Calculated properties

Na2PbO2 in Pbcn; r²SCAN; nearest neighbours (Pb–O) 2.13 Å; nearest neighbours (Na–O) 2.24 Å
Li4MnTiW2O12 in P1; r2SCAN+U; nearest neighbours (W–O) 1.82 Å; nearest neighbours (Ti–O) 1.84 Å; nearest neighbours (Mn–O) 1.85 Å; nearest neighbours (Li–O) 1.98 Å
BaSrF2 in R-3m; r²SCAN; nearest neighbours (Sr–F) 2.43 Å; nearest neighbours (Ba–F) 2.72 Å
scheelite-type GdVO4; r²SCAN; nearest neighbours (V–O) 1.72 Å; nearest neighbours (Gd–O) 2.39 Å
MgIn14Sn in Amm2; r²SCAN; nearest neighbours (In–Sn) 3.23 Å; nearest neighbours (In–In) 3.25 Å; nearest neighbours (Mg–Sn) 3.28 Å
BaNi2S3 in Cmcm; r²SCAN; nearest neighbours (Ni–S) 2.20 Å; nearest neighbours (Ba–S) 3.25 Å
Mn2FeTi3(PO4)6 in R3; r2SCAN+U; nearest neighbours (P–O) 1.49 Å; nearest neighbours (Ti–O) 1.86 Å; nearest neighbours (Fe–O) 2.01 Å; nearest neighbours (Mn–O) 2.16 Å
Sr2Ca3Sb4 in P21/c; r2SCAN+rVV10; nearest neighbours (Sb–Sb) 2.89 Å; nearest neighbours (Ca–Sb) 3.07 Å; nearest neighbours (Sr–Sb) 3.28 Å
Ca5Cu2Sn5 in Immm; r²SCAN; nearest neighbours (Cu–Sn) 2.68 Å; nearest neighbours (Ca–Sn) 3.04 Å; nearest neighbours (Sn–Sn) 3.08 Å; nearest neighbours (Ca–Cu) 3.13 Å
HfRh5Ga4 in P4/mmm; r²SCAN; nearest neighbours (Rh–Ga) 2.58 Å; nearest neighbours (Hf–Rh) 2.84 Å
Ag2OF3 in P-1; r2SCAN+rVV10; nearest neighbours (O–O) 1.23 Å; nearest neighbours (Ag–F) 2.08 Å
FeThBr in P-3m1; r2SCAN+rVV10; nearest neighbours (Fe–Fe) 2.39 Å; nearest neighbours (Fe–Th) 2.90 Å; nearest neighbours (Th–Br) 3.13 Å